Computed values

Sb2Te2S (space group R-3m), Te on S's site, in the growth that favours it most
functional: r²SCAN+rVV10 with HSE06 band edges
formation energy with the Fermi level at midgap: 0.30 eV

monoclinic Sr2(CN2)Cl2 (space group C2/m), Cl_i, in the growth that favours it most
functional: r²SCAN with HSE06 band edges
remark: further charges may be stable
formation energy with the Fermi level at midgap: 1.88 eV

orthorhombic Sr2ZnP2 (space group Cmc2_1), Zn_P, site 4a at 0 0.17 0.72, in the growth that favours it most
functional: r²SCAN+rVV10 with HSE06 band edges
remark: further charges may be stable
formation energy with the Fermi level at midgap: 1.72 eV

orthorhombic KCuS (space group Pnma), P_S, in the growth that favours it most
functional: r²SCAN+rVV10 with HSE06 band edges
formation energy with the Fermi level at midgap: 1.74 eV